First-principles data

[DFT (r2SCAN)] LaNi4Pd (Cmmm, orthorhombic): nearest-neighbour Ni–Ni distance = 2.41 Å, Ni–Pd nearest-neighbor distance = 2.60 Å, La–Ni nearest-neighbor distance = 2.86 Å